First-principles data

Compound  Symmetry  Case  Theory  Remark  Substitution energy [eV]
TlCl  Fm-3m  magnesium atom occupying a thallium lattice site, 1 in every 16 substituted  r2SCAN  -  -0.46
Al5GaAs3Sb3  P3m1  selenium atom occupying an arsenic lattice site (next to 3 Al and 1 Ga), 1 in every 12 substituted  LDA  doubtful: it includes the strain energy of another functional's geometry  0.08